Calculated properties

tetragonal Lu₄Pd₅In (P4/mmm); GGA-PBEsol; lowest zone-center optical phonon frequency (negative if imaginary) 37.61 cm^-1
rhombohedral ordered PbSe₀.₅Te₀.₅ (R3̄m), -1.5% biaxial strain in the (0001) plane; GGA-PBEsol; lowest zone-center optical phonon frequency (negative if imaginary) 39.02 cm^-1
monoclinic HfVSi₂O₇ (C2); HISS; lowest zone-center optical phonon frequency (negative if imaginary) 148.4 cm^-1
tetragonal AgCo₂Al₃ (P4/mmm); PET-OMat-S (machine-learned potential); lowest zone-center optical phonon frequency (negative if imaginary) 70.70 cm^-1
cubic perovskite BaMoO₃ (Pm3̄m), -1% uniaxial strain along [111]; PET-OMAD-S (machine-learned potential); lowest zone-center optical phonon frequency (negative if imaginary) 135.4 cm^-1
cubic Ti₇Ge (Pm3̄), on the lattice of V7Ge; GGA-PBEsol; lowest zone-center optical phonon frequency (negative if imaginary) 95.16 cm^-1
monoclinic LaInSe₂ (P2₁); PET-MAD-S 1.6 (machine-learned potential); lowest zone-center optical phonon frequency (negative if imaginary) 10.04 cm^-1
tetragonal MgIn₂GeN₄ (I4̄2m), -1% biaxial strain in the (100) plane; HSE; lowest zone-center optical phonon frequency (negative if imaginary) 146.6 cm^-1
rhombohedral TiV₂MoO₆ (R3), -1.2% biaxial strain in the (11-20) plane; r²SCAN (remark: doubtful: the cells may be in different spin or electronic states, so their differences needn't come from the stated change); lowest zone-center optical phonon frequency (negative if imaginary) 161.2 cm^-1
rhombohedral cadmium sulfide (R3m), +0.75% biaxial strain in the (0001) plane; Stillinger-Weber (force field); lowest zone-center optical phonon frequency (negative if imaginary) 53.79 cm^-1
TiAuZn4 (P6/mmm); SevenNet-0 (machine-learned potential); lowest zone-center optical phonon frequency (negative if imaginary) 60.14 cm^-1
trigonal ordered CdSe₀.₅Te₀.₅ (P3m1); HSE; lowest zone-center optical phonon frequency (negative if imaginary) 33.13 cm^-1